Computed values

Formula  Space group  measured  Functional  Lattice contribution to the thermal conductivity along a at room temperature (Boltzmann transport, r2SCAN functional) [W/(m·K)]  Component of the lattice thermal conductivity tensor along b at room temperature (DFT-r2SCAN, BTE) [W/(m·K)]  κ_L,c(300 K) from DFT (r2SCAN) + phonon BTE [W/(m·K)]  Thermal-conductivity-weighted median phonon mean free path at room temperature from r2SCAN BTE calculations [nm]  Average lattice thermal conductivity κ_L at room temperature without isotope scattering (Boltzmann transport equation, r2SCAN) [W/(m·K)]  Four-phonon contribution to the total scattering rate of heat-carrying phonons at room temperature (BTE, r2SCAN) [%]
Sr3Si2As4  C2/c, monoclinic  -  r2SCAN meta-GGA  3.21  2.66  3.12  33.2  3.17  8.0
MgAl2O4  Imma, orthorhombic  MgAl2O4 (Fd-3m): thermal conductivity 15 W/(m K) (ceramic); MgAl2O4 (spinel, Fd-3m): thermal conductivity 15.1 W/(m K) (ceramic)  r2SCAN meta-GGA  47.62  45.87  47.92  102.6  47.98  2.9
Ga4SnSb2Te  I-42m, tetragonal  -  r2SCAN+rVV10  14.90  14.90  13.33  184.8  14.64  12.7
AgMg2GaTe4  I-42m  -  r2SCAN meta-GGA  2.72  2.72  2.70  95.3  2.75  23.1
HfO2  Pca21  HfO2 (monoclinic, P21/c): thermal conductivity 1.14 W/(m K); HfO2 (phase not stated): thermal conductivity 1.67 W/(m K) (311 K)  r2SCAN meta-GGA  10.26  10.44  12.35  44.6  11.06  2.8
chalcopyrite ZnSiAs2  -  thermal conductivity 0.14 W/(cm K), or 14 W/(m K) (300 K), thermal conductivity 14 W/(m K) (298 K)  r2SCAN meta-GGA  22.53  22.53  20.80  254.9  22.83  9.6
ordered TlAgHg0.5Zn1.5As2Se6  P1, triclinic  -  r2SCAN meta-GGA  0.29  0.29  0.28  2.6  0.29  20.3
CuPt-ordered GaAlAs2  R3m  Al0.5Ga0.5As (alloy, F-43m): thermal conductivity 11 W/(m K) (alloy)  r2SCAN+rVV10  46.26  46.26  39.67  186.7  44.87  10.3